Simulation summary

crystal, space group, system, theory, result
monoclinic HfO2, P21/c, C on O's site next to Mg on Hf's site, DFT-HSE06, metastable transition level above valence band (+3/+2) 1.45 eV; metastable transition level below conduction band (+3/+2) 4.24 eV; metastable transition level above valence band (0/-1) 3.74 eV; metastable transition level below conduction band (0/-1) 1.95 eV; metastable transition level above valence band (-1/-2) 3.69 eV; metastable transition level below conduction band (-1/-2) 1.99 eV
HfZrO4, Pc, "Ta on Hf's site next to Y on Hf's site, an ordered alloy", DFT-HSE06, metastable transition level above valence band (-1/-2) 5.24 eV; metastable transition level below conduction band (-1/-2) 0.34 eV; metastable transition level above valence band (-2/-3) 5.30 eV; metastable transition level below conduction band (-2/-3) 0.29 eV